Simulation summary

formula; symmetry; method; remark; result
CrB₂F₈; C2/c, #15; r²SCAN+U; -; "highest phonon frequency 1279 cm-1; highest longitudinal phonon frequency at gamma 1279 cm-1; mean phonon frequency 447 cm-1; Debye temperature of the mean phonon frequency 858 K; widest phonon gap 174 cm-1; zero point energy 83.2 meV/atom"
La₂MnVO₆ (lanthanum manganese vanadium oxide); P2₁/c, #14; r²SCAN+U; -; "highest phonon frequency 633 cm-1; highest longitudinal phonon frequency at gamma 620 cm-1; mean phonon frequency 296 cm-1; Debye temperature of the mean phonon frequency 567 K; widest phonon gap 0 cm-1; zero point energy 55.0 meV/atom"
CsCl-type CdSc; -; r2SCAN; -; "highest phonon frequency 219 cm-1; mean phonon frequency 130 cm-1; Debye temperature of the mean phonon frequency 249 K; widest phonon gap 23 cm-1; zero point energy 24.2 meV/atom; isochoric specific heat at 298 K 0.305 J/(g K)"
Sr₂In₂O₅ (strontium indium oxide); C2/m, #12; r2SCAN; -; "highest phonon frequency 606 cm-1; highest longitudinal phonon frequency at gamma 606 cm-1; mean phonon frequency 274 cm-1; Debye temperature of the mean phonon frequency 527 K; widest phonon gap 0 cm-1; zero point energy 51.0 meV/atom"
HfNH; F4̄3m, #216; r2SCAN; -; "highest phonon frequency 1281 cm-1; highest longitudinal phonon frequency at gamma 1281 cm-1; mean phonon frequency 617 cm-1; Debye temperature of the mean phonon frequency 1183 K; widest phonon gap 480 cm-1; zero point energy 114.7 meV/atom"
LaPt2B; P6222; r2SCAN; -; "highest phonon frequency 628 cm-1; mean phonon frequency 199 cm-1; Debye temperature of the mean phonon frequency 381 K; widest phonon gap 244 cm-1; zero point energy 36.9 meV/atom; isochoric specific heat at 298 K 0.165 J/(g K)"
YCuSb₂ (yttrium copper antimonide); P4/nmm, #129; r2SCAN; -; "highest phonon frequency 180 cm-1; mean phonon frequency 116 cm-1; Debye temperature of the mean phonon frequency 223 K; widest phonon gap 0 cm-1; zero point energy 21.6 meV/atom; isochoric specific heat at 298 K 0.245 J/(g K)"
Rb₂PtSe₂ (rubidium platinum selenide); Immm, #71; r²SCAN+rVV10; -; "highest phonon frequency 230 cm-1; highest longitudinal phonon frequency at gamma 230 cm-1; mean phonon frequency 114 cm-1; Debye temperature of the mean phonon frequency 219 K; widest phonon gap 26 cm-1; zero point energy 21.2 meV/atom"
melilite-type MgEu₂Si₂O₇; -; r2SCAN; may be too low, without LO-TO splitting; highest phonon frequency 1046 cm-1
Al₂CaAs₂O₇; R32, #155; r2SCAN; -; "highest phonon frequency 1081 cm-1; highest longitudinal phonon frequency at gamma 1081 cm-1; mean phonon frequency 406 cm-1; Debye temperature of the mean phonon frequency 778 K; widest phonon gap 211 cm-1; zero point energy 75.5 meV/atom"
Ag₃NpF₈ (silver neptunium fluoride); I4/mmm, #139; r2SCAN; "has imaginary modes; may be too low, without LO-TO splitting"; highest phonon frequency 386 cm-1
ZrSnO₃ (zirconium tin oxide); R3̄, #148; r²SCAN+rVV10; -; "highest phonon frequency 678 cm-1; highest longitudinal phonon frequency at gamma 677 cm-1; mean phonon frequency 313 cm-1; Debye temperature of the mean phonon frequency 600 K; widest phonon gap 9 cm-1; zero point energy 58.2 meV/atom"